First-principles data

- MgCd2Se2Te (Cm, no. 8): PET-OMat-S (machine-learned potential) average κL at 300 K 4.484 W/mK, direction-averaged lattice contribution to the thermal conductivity at 300 K with every element isotopically pure 4.565 W/mK
- KNa2Sb (Fm-3m, no. 225), (001)-plane biaxial strain: -0.8%: PET-MAD-S 1.6 (machine-learned potential) average κL at 300 K 1.631 W/mK, in-plane (⊥ c) lattice thermal conductivity at 300 K 1.653 W/mK, lattice thermal conductivity in the c direction at 300 K 1.588 W/mK, direction-averaged lattice contribution to the thermal conductivity at 300 K with every element isotopically pure 1.634 W/mK
- GeSiO4 (Cmmm, no. 65), (001)-plane biaxial strain: +1%: PET-MAD-S 1.6 (machine-learned potential) average κL at 300 K 44.02 W/mK, direction-averaged lattice contribution to the thermal conductivity at 300 K with every element isotopically pure 45.77 W/mK